Calculated properties

Within DFT (r2SCAN), cubic lanthanum copper arsenide (La3Cu3As4) (space group I-43d, cubic) is found to have a theoretical Eg^dir of 0.72 eV.
Within r2SCAN+U+rVV10, C12H20N2NiO12 (space group P-1) is found to have an absolute difference between majority- and minority-spin VBM energies of 0.02 eV and an onset of opposite-spin states above the bottom of the conduction band of 0.00 eV.